SnSr$_3$Te$_4$ (P4/mmm) was studied in r²SCAN+rVV10, where its electrons per atom (filled shells, Sn 5s) equals 1.9, its band centre from the valence band top (filled shells, Sn 5s) equals -5.98 eV, its electrons per atom (filled shells, Sn 5p) equals 1.9, its electrons per atom (filled shells, Te 5s) equals 1.8, its band centre from the valence band top (filled shells, Te 5s) equals -10.52 eV and its electrons per atom (filled shells, Te 5p) equals 5.1.
Rh$_6$MgGeAs$_3$ (P$\bar{6}$m2) was studied in r2SCAN, where its interband ε2 (3 eV) equals 16 and its interband ε2 (5 eV) equals 8.6.
1T-VS2 (P-3m1) was studied in revTPSS, where its density of states within about 0.4 eV of the Fermi level equals 0.568 states/eV per atom, its spin polarisation near the Fermi level equals 26.29 % and its largest spin moment on one atom equals 0.803 μB.
ZrCu$_2$Na$_2$Se$_4$ (C2/m) (cell parameters taken from Na$_2$Cu$_2$ZrS$_4$) was studied in HSE06, where its lowest optical phonon at the zone centre (negative if imaginary) equals 64.48 cm⁻¹.
K substituting for Rb in Rb2LiAlH6 (Fm-3m) (1 in 8) was studied in HSE06, where its substitution energy equals -0.1 eV.
Within SevenNet-l3i5 (machine-learned potential), NbGdO$_4$ (I4$_1$/amd) is found to have a volume of 16 Å³ per atom.
AlLiRb$_2$F$_6$ (R$\bar{3}$m) was studied in r2SCAN, where its electron density of states mass equals 0.52 m_e, its effective density of conduction states at 300 K equals 9.5e+18 per cm³, its distance to the next conduction band equals 1.75 eV, its hole mass equals 16 m_e, its hole density of states mass equals 9.1 m_e and its effective density of valence states at 300 K equals 6.9e+20 per cm³.
Ga$_2$Pd$_3$Y$_3$ (Cmcm) was studied in r2SCAN, where its mean Bader basin volume (Y) equals 16.5 Å³, its mean Bader basin volume (Pd) equals 25.8 Å³ and its mean Bader basin volume (Ga) equals 18.8 Å³.
RuNi$_5$V$_2$ (Pbam) was studied in r2SCAN, where its absorption of a small sphere in water (400 to 700 nm) equals 7.3 μm²/μm³ and its absorption of a small sphere in water (700 to 1350 nm) equals 2.0 μm²/μm³.
Within r²SCAN+rVV10, GeAs (R3m) is found to have a mean on site force constant (Ge) of 192 N/m and a mean on site force constant (As) of 155 N/m.
Within r2SCAN, ScS (P6$_3$/mmc) is found to have a states at the Fermi level per eV per atom of its element (Sc 3d) of 0.70 and a states at the Fermi level per eV per atom of its element (S 3p) of 0.031.
Within PBEsol, Hg$_2$Zn$_2$STe$_3$ (Cm) is found to have a volume of 29 Å³ per atom.
Within r2SCAN, SnNbTi$_2$N (Cmcm) (remark: metallic, and in good metals electrons carry most of the heat) is found to have an electronic thermal conductivity by Wiedemann Franz at 300 K of 15 W/(m K), a bulk over shear modulus of 2.98, a longitudinal sound speed of 5.71 km/s, a transverse sound speed of 2.75 km/s, a mean sound speed of 3.09 km/s, a Debye temperature of 371 K and a minimum lattice thermal conductivity of 1.0 W/(m K).
ZnS (P63mc) was studied in r2SCAN, where its bulk modulus equals 78 GPa. When ZnS (sphalerite, F-43m) is measured, the bulk modulus is 76.9 GPa.
Fm-3m ThGe(100) on P42/nmc HfO2(001) was studied in r²SCAN+rVV10 with HSE06 band edges (remark: this method failed a lab check: a barrier's change between two metals on one substrate), where its electron barrier equals 1.56 eV and its hole barrier equals 4.75 eV.
Na2PuSnSe4 (P2/m) was studied in r²SCAN+rVV10, where its largest spin moment within a sphere equals 4.75 μB.
Within r²SCAN with HSE06 band edges, nitrogen incorporated on the oxygen sublattice in WLu$_2$O$_6$ (P2$_1$2$_1$2$_1$) (on the 4a site, fractional coordinates 0.18, 0.64, 0.82) (remark: further charges may be stable) is found to have a transition level above valence band (+3/+2) of 1.12 eV, a transition level below conduction band (+3/+2) of 3.85 eV, a transition level above valence band (+2/+1) of 1.73 eV, a transition level below conduction band (+2/+1) of 3.24 eV, a transition level above valence band (+1/0) of 1.78 eV and a transition level below conduction band (+1/0) of 3.18 eV.
Within r2SCAN, PtNi$_9$Ge$_2$ (P4/mmm) is found to have an interband ε2 (0.5 eV) of 137, an interband ε2 (0.75 eV) of 76, an interband ε2 (1 eV) of 65, an interband ε2 (1.25 eV) of 43, an interband ε2 (1.5 eV) of 35 and an interband ε2 (2 eV) of 23.
Within PBEsol, AlIn$_3$As$_2$Sb$_2$ (P3m1) (-1% [0001] uniaxial strain) is found to have a volume of 30 Å³ per atom.
AlAs (110) [F$\bar{4}$3m]/Rb$_2$SnCl$_6$ (110) [Fm$\bar{3}$m] was studied in r²SCAN+rVV10, where its work of separation equals 0.55 J/m², its shortest distance across equals 2.18 Å and its interface dipole equals 0.27 eV.
Within r2SCAN, Al$_2$Ni$_3$Ba (P6/mmm) is found to have a width of hyperbolic range of 0.00 eV and a mean interband ε2 from 800 to 2500 nm of 40.
Sc$_2$O$_5$Se (P2$_1$/c) was studied in r2SCAN, where its bulk over shear modulus equals 1.79, its longitudinal sound speed equals 6.53 km/s, its transverse sound speed equals 3.70 km/s, its mean sound speed equals 4.11 km/s, its Debye temperature equals 515 K and its minimum lattice thermal conductivity equals 1.4 W/(m K).
In$_2$Nb$_4$CN (P$\bar{3}$m1) was studied in r2SCAN, where its states at the Fermi level equals 0.51 per eV per atom.
Within HSE06, CuNaCl$_2$ (Pnma) is found to have a calculated least direct gap of 4.28 eV and a calculated band gap with spin-orbit coupling of 4.26 eV.